Q: What does HSE12s+SOC give for the (010) surface plane of Ba₂CaMoO₆ (space group C2/m, No. 12) (thickness t = 5.9 Å)?
A: The surface electron affinity χ is 1.94 eV.